* NiCs4O4 (C2/m, #12): optPBE-vdW (remark: another spin order may be lower) magnetic moment 2.00 μB per formula unit
* CH3Cl (Cmc21): r²SCAN+D4 magnetic moment 0.00 μB per formula unit
* Rh4Pd3LaO12 (Im-3, #204): r²SCAN magnetic moment 0.82 μB per formula unit
* Pt5CoCaSb (P4/mmm, #123): r²SCAN magnetic moment 0.00 μB per formula unit
* Pt3V (Pm-3m, #221): LDA (VWN) magnetic moment 1.27 μB per formula unit
* MnCrTe2 (R3m, #160): PBEsol (remark: another spin order may be lower) magnetic moment 8.99 μB per formula unit
* VCdBaO4 (I4mm, #107): LDA+U (remark: another spin order may be lower) magnetic moment 1.00 μB per formula unit
* NiCa4O5 (R-3m, #166): r²SCAN (remark: the magnetic order is undecided) magnetic moment 2.0 μB per formula unit
* Pd2CuRbS4 (C2/m, #12): r²SCAN magnetic moment 0.00 μB per formula unit
* Sc2GaC (P63/mmc): r²SCAN magnetic moment 0.00 μB per formula unit
* Sn2NaTe3 (Pnma, #62): r²SCAN+rVV10 magnetic moment 0.00 μB per formula unit
* Hg2SO4 (P1): r²SCAN+rVV10 magnetic moment 0.00 μB per formula unit
* KMnCO3F (P-6c2, #188): r²SCAN magnetic moment 0.00 μB per formula unit
* VTiTa2O8 (Cmmm, #65): HISS (remark: another spin order may be lower) magnetic moment 3.0 μB per formula unit
* Mg2BaSb2 (I4/mmm, #139): HSEsol magnetic moment 0.00 μB per formula unit
* NiNa2O2 (Immm, #71): r²SCAN+U magnetic moment 0.00 μB per formula unit
* Be3ZnCd4S8 (P-4, #81): r²SCAN+rVV10 magnetic moment 0.00 μB per formula unit
* AcSI (P2_1/c, #14): r²SCAN magnetic moment 0.00 μB per formula unit
* MnCrSi2P4 (Pc, #7): r²SCAN magnetic moment 1.00 μB per formula unit
* PtY4S2 (Cmcm, #63): r²SCAN (remark: the magnetic order is undecided) magnetic moment 0.44 μB per formula unit
* GaNi14Cr (P4/mmm, #123): r²SCAN magnetic moment 5.26 μB per formula unit
* spodumene (AlLiSi2O6): r²SCAN magnetic moment 0.00 μB per formula unit
* Hg5Se4S (P3m1): r²SCAN+rVV10 magnetic moment 0.00 μB per formula unit
* HfV2O6 (Pbcn): HSEsol (remark: the magnetic order is undecided) magnetic moment 2.00 μB per formula unit